Simulation summary

Sr4RhTaO8 [Cmmm], (021) surface, ending in half a plane of Rh over O, from the bulk band edges by HSE06 hybrid DFT -> surface electron affinity 0.70 eV
P4₂/mnm TaO₂(100)/I4₁/a CaZnF₄(112) interface by r2SCAN+rVV10 -> shortest film–substrate distance 1.86 Å, interface dipole Δ 0.947 eV